r2SCAN predicts that LaCrGe3 (#194) has a unit cell volume of 198.3 Å³ and a number of formula units Z of 2.

rev-vdW-DF2 predicts that BaYSe2F (P4/mmm) has a unit cell volume (Z = 1) of 136.8 Å³ and a volume per atom of 27.35 Å³.